Calculated properties

| compound | space group | experiment | functional | transverse speed of sound in a polycrystal [km/s] | elastic Debye temperature [K] |
|---|---|---|---|---|---|
| Rh2AgCu3 | P4/mmm | - | DFT-PBEsol | 2.270 | 323.4 |
| baddeleyite (ZrO2) | - | ZrO2 (phase not stated): transverse speed of sound 3660 m/s (ceramic, sample density 5.70 g/cm3) | DFT (r2SCAN) | 3.996 | 582.6 |
| TiV3Rh2Pt2 | Fmmm | - | MACE-MPA-0 (machine-learned potential) | 2.847 | 390.2 |
| CuGaSTe | Cc | - | DFT-PBEsol | 2.396 | 283.8 |